Calculated properties

| formula | space group | theory | real part of the relative permittivity at 633 nm | imaginary part of the relative permittivity at 633 nm |
|---|---|---|---|---|
| tetragonal cerium rhodium carbide (CeRhC2) | P43, No. 78 | DFT (r2SCAN) | 13 | 18 |